formula & symmetry & method & remark & result \\
\hline
ordered Mg$_{0.75}$Zn$_{0.25}$Se & R-3m & rev-vdW-DF2 & - & cell volume (hexagonal axes, 24 atoms) 499.3 Å³ \\
BaCaFeNbO$_{6}$ & F-43m & CHGNet 0.3.0 (machine-learned potential) & not the ground state & cell volume (Z = 4) 529.7 Å³ \\
AlB2-type yttrium diboride & - & PET-OMat-S (machine-learned potential) & - & cell volume (3 atoms) 36.27 Å³ \\
Sr4CdO5 & I4/mmm & MACE-MPA-0 (machine-learned potential) & - & cell volume 335.7 Å³; number of formula units Z 2 \\
Al$_{4}$AsPBi$_{2}$ & Pm & DFT-PBE & - & cell volume 218.1 Å³; number of formula units Z 1 \\
W$_{2}$As$_{2}$IBr & Pm & rev-vdW-DF2 & - & cell volume 265.2 Å³; number of formula units Z 2 \\
zinc tungstate & I4$_{1}$/a & SevenNet-l3i5 (machine-learned potential) & - & cell volume (24 atoms) 284.7 Å³; volume per atom 11.86 Å³ \\
Al$_{2}$Nb$_{6}$O$_{11}$ & P-3m1 & HSEsol & - & cell volume 216.0 Å³; number of atoms in the cell 19 \\
PtPd2Te3Se3 & R3 & rVV10 & - & cell volume (hexagonal axes, Z = 3) 637.3 Å³ \\
LiEu2Si3 & C2/m & DFT-r2SCAN & - & cell volume 521.0 Å³; number of formula units Z 4 \\
anatase-type tin dioxide & - & DFT-HSE06 & - & cell volume 162.4 Å³; number of formula units Z 4 \\
Y$_{6}$Ga$_{2}$Al & Pnma & DFT-r2SCAN & - & cell volume (Z = 4) 949.7 Å³ \\
protactinium pentafluoride & R32 & DFT-r2SCAN & - & cell volume (hexagonal axes) 1114 Å³; number of formula units Z 9; volume per atom 20.63 Å³ \\
WCoGe & P6$_{3}$mc & SOGGA11 & - & cell volume (6 atoms) 86.45 Å³; volume per atom 14.41 Å³ \\
La3Ni2Si2 & Immm & DFT-r2SCAN & - & cell volume (14 atoms) 323.4 Å³ \\
Nb2Ge & P4/nmm & HSE12s & - & cell volume 101.6 Å³; number of atoms in the cell 6 \\
antimony telluroiodide & P3m1 & r²SCAN+D3(BJ) & - & cell volume (3 atoms) 109.2 Å³; volume per atom 36.41 Å³ \\
Ca$_{2}$GaSb & Amm2 & PET-OMAD-S (machine-learned potential) & - & cell volume (Z = 2) 215.5 Å³ \\
Mn3NiH6 & R-3m & DFT-r2SCAN & - & cell volume (hexagonal axes, 30 atoms) 213.6 Å³ \\
parakeldyshite (Na$_{2}$ZrSi$_{2}$O$_{7}$) & - & DFT-r2SCAN & - & cell volume (Z = 2) 297.8 Å³ \\
SrSnHfZrO6 & R3m & DFT-PBE & - & cell volume (hexagonal axes) 441.7 Å³; number of formula units Z 3 \\
FeNiAl2 & P4/mmm & DFT-PBEsol & - & cell volume (Z = 1) 46.18 Å³ \\
hexavanadium tridecaoxide & C2/m & DFT (LDA) & - & cell volume (Z = 2) 410.8 Å³ \\
Ti$_{3}$Mo$_{3}$IrAl & R3 & DFT-PBEsol & - & cell volume (hexagonal axes, 24 atoms) 362.8 Å³ \\